With r2SCAN, we obtain for LaMg9Rh3 in C2/m a reflectance at a wavelength of 450 nm of 59 %, a reflectance at a wavelength of 550 nm of 58 %, a reflectance at a wavelength of 633 nm of 62 % and a reflectance at a wavelength of 650 nm of 63 %.

With r2SCAN, we obtain for Au$_{2}$BaGaMg in I-4m2 a reflectance at a wavelength of 450 nm of 49 %, a reflectance at a wavelength of 550 nm of 64 %, a reflectance at a wavelength of 633 nm of 69 % and a reflectance at a wavelength of 650 nm of 70 %.

Calculations on Zr3SbS8 in R-3m with r²SCAN+rVV10 yield a reflectance at a wavelength of 450 nm of 30 %, a reflectance at a wavelength of 550 nm of 34 %, a reflectance at a wavelength of 633 nm of 32 % and a reflectance at a wavelength of 650 nm of 32 %.

With r2SCAN, we obtain for Ni$_{2}$Si$_{4}$Zr$_{3}$ in C2/m a reflectance at a wavelength of 450 nm of 46 %, a reflectance at a wavelength of 550 nm of 49 %, a reflectance at a wavelength of 633 nm of 52 % and a reflectance at a wavelength of 650 nm of 51 %.